With r²SCAN, we obtain for hexagonal Zn2AuAg3Mg3 in #189 a reflectance (450 nm) of 71 %, a reflectance (550 nm) of 71 %, a reflectance (633 nm) of 75 % and a reflectance (650 nm) of 77 %.